Calculated properties

compound & space group & theory & result \\
\hline
C7H7N5O2S & P-1 & r2SCAN+rVV10 & stiffness coefficient c45 0.4 GPa; stiffness coefficient c46 -0.1 GPa; stiffness coefficient c56 -0.1 GPa \\
SrMg10Zn2 & Fmmm & r2SCAN & stiffness coefficient c44 38.5 GPa; stiffness coefficient c55 26.2 GPa; stiffness coefficient c66 21.5 GPa \\